Calculated properties

Q: What does DFT (r2SCAN) give for ZnLa6Ge2S14 in P3 (remark: signs depend on the cell's orientation)?
A: The second-harmonic coefficient (d33) is 5.36 pm/V, the second-harmonic coefficient (d31) is -4.37 pm/V, the second-harmonic coefficient (d22) is 1.48 pm/V and the second-harmonic coefficient (d11) is -0.41 pm/V.

Q: What does r2SCAN+rVV10 give for Cu8Bi4O4S7 in I-4m2?
A: The volume is 15.8 Å³ per atom.

Task: estimate the MS2 result for the rubidium yttrium sulfide RbYS2 in P-3m1.
Answer: energy of formation -2.00 eV per atom

Task: estimate the HSE06 + spin-orbit coupling result for holes in Li4Ba3Sn8 intermetallic in C2/m.
Answer: Seebeck coefficient at 300 K (doping 1e+18 per cm³) -40 μV/K, Seebeck coefficient at 300 K (doping 1e+19 per cm³) -40 μV/K, Seebeck coefficient at 300 K (doping 1e+20 per cm³) -38 μV/K and Seebeck coefficient at 300 K (doping 1e+21 per cm³) 31 μV/K

Q: What does DFT (r2SCAN) give for Tl3WO3F3 in R3?
A: The energy above hull is 0.0 meV/atom, the cohesive energy is 4.62 eV/atom, the density is 8.11 g/cm³ and the formation energy with spin-orbit coupling is -2.019 eV/atom.

Q: What does DFT (r2SCAN) give for Ti3Zr3Ge2Si in P-62m?
A: The colour CIELAB (L*) is 76, the colour CIELAB (a*) is 4, the colour CIELAB (b*) is 10 and the colour CIELAB (C*) is 11.

Q: What does DFT (r2SCAN) give for Au4In3Sn intermetallic in Pmm2?
A: The electrons per atom (filled shells, Sn 5s) is 1.7, the band centre from the Fermi level (filled shells, Sn 5s) is -6.97 eV, the electrons per atom (filled shells, Sn 5p) is 2.5 and the band centre from the Fermi level (filled shells, Sn 5p) is -3.78 eV.

Q: What does r2SCAN+rVV10 with HSE06 band edges give for a native S interstitial in Cd5SeS4 in R3m?
A: The unpaired electrons (charge +1) is 1 and the unpaired electrons (charge 0) is 0.00.

Task: estimate the DFT (PBEsol) result for BaIrZnIn intermetallic in R3m.
Answer: energy of formation -0.24 eV per atom

Task: estimate the DFT (r2SCAN) result for antifluorite K2O.
Answer: rms displacement along one axis at 298 K (K) 0.137 Å and rms displacement along one axis at 298 K (O) 0.128 Å

Q: What does r2SCAN+rVV10 give for C7H14O6P2 in C2/c?
A: The mean Bader charge (C) is 0.01 e, the mean Bader charge (H) is 0.09 e, the mean Bader charge (P) is 3.63 e and the mean Bader charge (O) is -1.43 e.

Task: estimate the DFT (r2SCAN) result for the (11-26) surface of Sr4Ti3Nb2O15 in R-3m (remark: perhaps lowered by a distortion).
Answer: surface energy 1.27 J/m²